DFT results

Task: estimate the DFT-r2SCAN result for SrGa4 in #139.
Answer: net magnetic moment 0.0 μB/atom

Task: estimate the DFT-r2SCAN result for LaRh2Si2 in #139.
Answer: net magnetic moment 0.0 μB/atom

Task: estimate the r²SCAN+rVV10 result for ZnSnTe5 in #82.
Answer: net magnetic moment 0.0 μB/atom

Task: estimate the DFT-PBE result for CsTaBr6 in R-3.
Answer: net magnetic moment 0.0 μB/atom

Task: estimate the optB86b-vdW result for (H3O)Br·H2O in #1.
Answer: net magnetic moment 0.0 μB/atom

Q: What does DFT-r2SCAN give for Ni3Al3Si4 in #107?
A: The net magnetic moment is 0.0 μB/atom.

Task: estimate the r²SCAN+rVV10 result for Cs2NiI4 in #123.
Answer: net magnetic moment 0.0 μB/atom

Q: What does DFT-r2SCAN give for Ir5Pt4B in #160?
A: The net magnetic moment is 0.0 μB/atom.

Task: estimate the r²SCAN+rVV10 result for MnTa2NbS8 in #25.
Answer: net magnetic moment 0.0 μB/atom

Task: estimate the r²SCAN+rVV10 result for Tl2FeGaS4 in #5.
Answer: net magnetic moment 0.0 μB/atom

Q: What does DFT-r2SCAN give for PtCu4Al2 in C2/m?
A: The net magnetic moment is 0.0 μB/atom.

Task: estimate the PW91 result for a B20 manganese monosilicide(001) slab (slab thickness = 4.4 Å).
Answer: net magnetic moment 1.0 μB/atom

Q: What does DFT-r2SCAN give for Na2TiO3 in #9?
A: The net magnetic moment is 0.0 μB/atom.

Q: What does DFT-HSE06 give for cesium scandium molybdate in #164?
A: The net magnetic moment is 0.0 μB/atom.

Task: estimate the r²SCAN+rVV10 result for CdZnSi2As4 in I-42m.
Answer: net magnetic moment 0.0 μB/atom

Q: What does DFT-r2SCAN give for MgPd4Ga3 in #229?
A: The net magnetic moment is 0.0 μB/atom.

Task: estimate the DFT-r2SCAN result for LiSbS2 in Cc.
Answer: net magnetic moment 0.0 μB/atom

Q: What does DFT-PBE give for CsCuSe in #63?
A: The net magnetic moment is 0.0 μB/atom.

Q: What does DFT-r2SCAN give for BaLa4Sb4Se in I4/mmm?
A: The net magnetic moment is 0.0 μB/atom.

Task: estimate the DFT-r2SCAN result for Rb4WRe2O12 in #5.
Answer: net magnetic moment 0.0 μB/atom

Q: What does DFT-PBE give for NaCr3O8 in #12?
A: The net magnetic moment is 0.0 μB/atom.

Q: What does DFT-r2SCAN give for MnV4N5 in R3m (remark: the magnetic order is undecided)?
A: The net magnetic moment is 0.3 μB/atom.

Task: estimate the r²SCAN+rVV10 result for AgPbOBr in #129.
Answer: net magnetic moment 0.0 μB/atom

Task: estimate the DFT-r2SCAN result for LiPt3 in #194.
Answer: net magnetic moment 0.0 μB/atom